DFT results

LiIrPtAl (space group R3m) by r2SCAN -> cell volume V (hexagonal axes) 310.8 Å³, number of atoms in the cell 24, volume per atom 12.95 Å³
intermetallic Co$_{2}$BeAl (space group Fm$\bar{3}$m) by r2SCAN -> cell volume V 160.0 Å³, number of atoms in the cell 16, volume per atom 10.00 Å³